Simulation summary

SiSe2 [#205] by HSE06+D3(BJ) (remark: doubtful: it includes the strain energy of another functional's geometry) => energy relative to the P21/c phase 432.8 meV atom⁻¹